First-principles data

With r2SCAN, we obtain for Cu₃GaHgSiTe₈Zn₂ (P4̄) (temperature: 300) a lattice thermal conductivity κ_L in the c direction at 300 K from the phonon BTE with the r2SCAN functional of 2.63 W/mK.